{"compound": "tetragonal Fe2RuAl3", "space_group": "P4/mmm", "method": "GGA-PBEsol", "unit cell volume (Z = 1) [Å³]": 72.78}
{"compound": "ZrF4", "space_group": "Ccce", "method": "r2SCAN+D3(BJ)", "unit cell volume [Å³]": 243.1, "number of formula units Z": 4, "volume per atom [Å³]": 12.16}
{"compound": "Li6CoF8", "space_group": "Fm-3m", "method": "r2SCAN+U", "unit-cell volume [Å³]": 544.8, "number of atoms in the cell": 60, "volume per atom [Å³]": 9.080}
{"compound": "orthorhombic Ho3Pt2Ga9", "space_group": "Immm", "method": "r2SCAN meta-GGA", "unit cell volume (Z = 2) [Å³]": 505.1}
{"compound": "Y2Pd4InSn", "space_group": "P-3m1", "method": "r2SCAN meta-GGA", "conventional cell volume (8 atoms) [Å³]": 161.4}
{"compound": "cubic zirconium mononitride", "method": "PBE+D3", "cell volume V (Z = 4) [Å³]": 94.72}
{"compound": "Y4Zr2As5P", "space_group": "Cm", "method": "GGA-PBEsol", "unit cell volume [Å³]": 525.5, "number of atoms in the cell": 24, "volume per atom [Å³]": 21.90}
{"compound": "monoclinic WSi3O8", "space_group": "C2", "method": "PET-OMAD-S (machine-learned potential)", "unit cell volume (24 atoms) [Å³]": 391.4}
{"compound": "Cs2K2ZnBi2", "space_group": "R-3m", "method": "GGA-PBEsol", "conventional cell volume (hexagonal axes) [Å³]": 1003, "number of formula units Z": 3, "volume per atom [Å³]": 47.74}
{"compound": "OsSbP", "space_group": "Pmn21", "method": "r2SCAN meta-GGA", "volume of the unit cell [Å³]": 108.4, "number of atoms in the cell": 6}
{"compound": "hexagonal TiMoS4", "space_group": "P-6m2", "method": "DFT-LDA", "volume of the conventional unit cell [Å³]": 103.4, "number of atoms in the cell": 6}
{"compound": "tetragonal Ba8Au5Ge", "space_group": "I-4", "method": "r2SCAN meta-GGA", "volume of the unit cell [Å³]": 1026, "number of atoms in the cell": 28}